Simulation summary

Crystal & Space group & System & Theory & Cubic anharmonic force as a percentage of the harmonic force at classical thermal displacements & Four-phonon share of heat-carrying phonon scattering in per cent & Coherences' conductivity κ$_{C}$ as a percentage of total lattice thermal conductivity \\
\hline
SrPS$_{4}$ & P-1 & T/K = 300 & r²SCAN+rVV10 & 17 & 14 & 18 \\
Co$_{2}$O$_{3}$ & Pbca & T/K = 300 & r²SCAN+U & 10 & 1 & 1 \\
PtScTaO$_{6}$ & P4$_{2}$nm & T/K = 300 & DFT-r2SCAN & 14 & 4 & 2 \\
Cu$_{2}$CrS$_{4}$ & P-42m & T/K = 600 & r²SCAN+rVV10 & 25 & 15 & 5 \\
Pb$_{2}$Ti$_{4}$O$_{9}$F$_{2}$ & C2/m & T/K = 300 & DFT-r2SCAN & 15 & 15 & 40 \\
AgTaS$_{3}$ & Cmcm & T/K = 300 & DFT-r2SCAN & 14 & 23 & 4 \\
CaBiO(PO4) & P-1 & at 300 K & DFT-r2SCAN & 13 & 12 & 11 \\
Cd4BeSe5 & I-4 & at 300 K & r²SCAN+rVV10 & 23 & 17 & 3 \\